{"compound": "In₂Al₄P₃Sb₃", "space_group": "P3m1", "method": "HSE06", "conduction-band effective mass [m₀]": 0.13}
{"compound": "K₂BaIrO₅", "space_group": "Immm", "method": "r2SCAN", "conduction-band effective mass [m₀]": 2.80}